At the DFT-r2SCAN level, the scandium nickel silicide ScNiSi3 [Cmmm, orthorhombic] shows a degree of elongation of the equilibrium particle shape of 1.25, a flatness of the equilibrium crystal shape of 1.038, an average surface energy γ_avg of the Wulff particle of 1.54 J m-2, a formation energy of a 5 nm nanoparticle of -0.447 eV atom⁻¹ and a sphericity Ψ of the equilibrium particle shape of 0.91.